## HfMo$_2$N$_4$Nb (space group P3m1)
PET-OMat-S (machine-learned potential) results
volume: 10.7 Å³ per atom

## Y2O2S (space group Immm)
r²SCAN shifted to the HSE06 gap results
onset of direct absorption at 1 per μm: 4.79 eV
calculated onset above band gap: 0.66 eV
onset of direct absorption at 10 per μm: 5.08 eV
direct absorption at 589 nm: 0.00 per μm
efficiency of an ideal solar cell 0.5 μm thick by direct absorption: 0.0 %